crystal, space group, theory, incompressibility [GPa]
orthorhombic Bi3Hg3Pu2, No. 47, r2SCAN meta-GGA, 51
Sc4NbCo5, P4/mmm, r2SCAN meta-GGA, 114
orthorhombic TiHf2O6, No. 60, r2SCAN meta-GGA, 170
tetragonal Ru2ErP2, No. 139, r2SCAN meta-GGA, 185
monoclinic AuIrBa2, No. 11, r2SCAN meta-GGA, 38
tetragonal RuCaAsF, No. 129, r2SCAN meta-GGA, 90
monoclinic Sr3Cs2Cl8, No. 12, r2SCAN meta-GGA, 14
hexagonal Zr2Si, No. 189, r2SCAN meta-GGA, 130